AgNi2F6 [No. 2]; r2SCAN+U; ∂Eg/∂p -13.5 meV/GPa; calculated hydrostatic deformation potential of the gap (dE_g/dlnV) 0.69 eV; calculated V(∂Eg^dir/∂V) 1.03 eV; log-log slope of magnetic moment versus volume -0.01; bulk modulus 50.7 GPa
AgSn2Sb2 [No. 12]; r2SCAN+rVV10; average Bader charge of Ag 0.02 e; average Bader charge of Sn 0.26 e; average Bader charge of Sb -0.27 e
Cr3SnS8 [No. 166]; r2SCAN; net magnetization 0.52 Bohr magnetons per atom
PaICl6 [P-1]; r2SCAN+rVV10; calculated SOC-corrected minimum direct gap 1.60 eV
a-AlYO3/4H-SiC; r2SCAN with hybrid band edges (remark: a learned potential made the glass); hole barrier height 2.58 eV
RhGaS [No. 31]; PBEsol; minimum optical phonon frequency ω_min at the Γ point (imaginary modes negative) 84.36 cm⁻¹
Na2TiCl4 [No. 55]; r2SCAN+U; elastic shear modulus 13.3 GPa; tensile modulus 34.5 GPa; Poisson's ratio 0.30; density ρ 2.44 g/cm³; bulk modulus 28.5 GPa; AU 0.19
Pnma GdAlO3(001) on Fd-3m Si(110); r2SCAN+rVV10; W_sep 2.18 J m⁻²; minimum atom–atom distance between film and substrate 1.77 Å; interface dipole potential -2.48 eV
Ca3Zn2P4 [No. 12]; SevenNet-0 (machine-learned potential); minimum optical phonon frequency ω_min at the Γ point (imaginary modes negative) 89.79 cm⁻¹
La2Ag5Zn5 [No. 47]; r2SCAN; Zn–Zn nearest-neighbor distance 2.63 Å; distance between the nearest silver and zinc atoms 2.68 Å; distance between the nearest lanthanum and zinc atoms 3.20 Å
U2PuN3 [Immm]; r2SCAN; DOS at the Fermi level (SOC included) 0.88 per eV per atom
ordered Ga0.5Al1.5O3 [No. 7]; r2SCAN; net magnetization 0.00 Bohr magnetons per atom